First-principles data

crystal	space group	functional	density of states at the Fermi energy [per eV per atom]
Ho2Mo3Si4	P21/c	r²SCAN	0.32
SrSnBi	Cm	r2SCAN+rVV10	0.23